Simulation summary

According to r2SCAN+rVV10, VO3H2 [C2/c, monoclinic] has a magnetic moment per atom of 0.00 μB per atom.

According to r²SCAN, CsS [Immm, orthorhombic] has a magnetic moment per atom of 0.00 μB per atom.

At the r²SCAN level, ordered Ge0.5Si0.5O2 [I-4, tetragonal] shows a magnetic moment per atom of 0.00 μB per atom.

At the r2SCAN+rVV10 level, BaCsCl3 [Pnma, orthorhombic] shows a magnetic moment per atom of 0.00 μB per atom.

According to r2SCAN+rVV10, ZnSrNa2Sb2 [Pmc21, orthorhombic] has a magnetic moment per atom of 0.00 μB per atom.

At the r²SCAN level, Tc3Mo [Pm-3m, cubic] shows a magnetic moment per atom of 0.00 μB per atom.

At the r²SCAN level, Yb2TmNaO4 [Cmmm, orthorhombic] (remark: 4f moments left out) shows a magnetic moment per atom of 0.00 μB per atom.

According to r2SCAN+rVV10, Cr5Ag4S10 [C2/m, monoclinic] has a magnetic moment per atom of 0.74 μB per atom.

At the r²SCAN level, Ga4ZnAs4Te [Imm2, orthorhombic] shows a magnetic moment per atom of 0.00 μB per atom.

At the PBE level, NbNaB4 [P6/mmm, hexagonal] shows a magnetic moment per atom of 0.00 μB per atom.

At the r2SCAN+rVV10 level, Tc2MoCsAs3 [P21/m, monoclinic] shows a magnetic moment per atom of 0.00 μB per atom.

At the optB86b-vdW level, Ga2RaCl8 [I-4, tetragonal] shows a magnetic moment per atom of 0.00 μB per atom.

According to r²SCAN, Nb2C [Pnma] has a magnetic moment per atom of 0.00 μB per atom.

At the rev-vdW-DF2 level, SeI2 [P42/mnm, tetragonal] shows a magnetic moment per atom of 0.00 μB per atom.

At the AM05 level, ZnCuO2 [I-42d, tetragonal] (remark: doubtful: the smearing may have much effect on the result) shows a magnetic moment per atom of 0.04 μB per atom.

According to r²SCAN, Th3Pt4 [I-43d] has a magnetic moment per atom of 0.00 μB per atom.

According to r2SCAN+rVV10, PtMgBr6 [Pnn2, orthorhombic] has a magnetic moment per atom of 0.00 μB per atom.

According to r2SCAN+rVV10, MoBa3N3 [P63/m, hexagonal] has a magnetic moment per atom of 0.00 μB per atom.

According to r²SCAN, Pa2GeAs2 [P4/nmm, tetragonal] has a magnetic moment per atom of 0.00 μB per atom.

According to r2SCAN+U, MnVO3 [Cc] (remark: the magnetic order is undecided) has a magnetic moment per atom of 0.20 μB per atom.

According to r2SCAN+rVV10, GdI3 [R-3, rhombohedral] has a magnetic moment per atom of 0.00 μB per atom.

At the r²SCAN level, chalcopyrite NaPN2 [I-42d] shows a magnetic moment per atom of 0.00 μB per atom.

According to r²SCAN, Ga8CoTi2 [P4/mmm, tetragonal] has a magnetic moment per atom of 0.00 μB per atom.

At the r2SCAN+rVV10 level, Zr3AlS6 [P321, trigonal] shows a magnetic moment per atom of 0.00 μB per atom.